Q: What does r²SCAN+rVV10 give for NpTe2Br2 [C2/m]?
A: The electron effective mass along a direction 5° from [101] is 0.39 m₀, the effective mass of electrons along the crystallographic b axis is 2.6 m₀ and the electron effective mass along a direction 6° from [10$\bar{1}$] is 10 m₀.

Task: estimate the r²SCAN+rVV10 result for orthorhombic ZrSiTe$_4$ [Cmc2$_1$].
Answer: a-axis electron effective mass 0.39 m₀, electron m* (∥ c) 0.49 m₀ and effective mass of electrons along the crystallographic b axis 0.56 m₀